Computed values

TaWTi2C4 [R3m]
functional: GGA-PBEsol
formation energy: -0.64 eV per atom